Computed values

Q: What does r²SCAN give for GaAu3Ba4 (Pmm2, orthorhombic)?
A: The volume is 34.2 A^3/atom.

Q: What does r2SCAN+rVV10 and r2SCAN give for InS (R3m)?
A: The largest squared electromechanical coupling factor for thickness-shear vibration is 0.2 %, the highest transverse thin-film piezoelectric coefficient e_31,f is 0.05 C m⁻² and the largest piezoelectric energy harvesting (PEH) figure of merit is 0.04 GPa.

Q: What does r2SCAN+U give for MnLi2C2O7F (P-1, triclinic)?
A: The magnetization M is 0.00 μB/atom.

Task: estimate the r2SCAN+rVV10 with HSE06 band edges result for Si_Al in AlSr3Sb3 (Cmce, orthorhombic).
Answer: zero-phonon line for hole capture in charge state 0 0.83 eV, lattice relaxation energy for hole capture by the 0 charge state 0.18 eV, mean phonon energy E_ph for capture of a hole by the 0 charge state 17 meV, lower limit of the Huang-Rhys parameter for hole capture at q = 0 10.4, classical activation energy for non-radiative capture of a hole by the defect with charge 0 0.58 eV and vertical emission energy for radiative hole capture by the 0 state 0.65 eV